rhombohedral IrRbS₂ (space group R3̄m) by PBEsol => min. optical phonon freq. at Γ (imag. as negative) 79.30 cm⁻¹, mean clamped-ion dielectric constant 9.266, long-wavelength refractive index n_∞ averaged over polarisation directions 3.044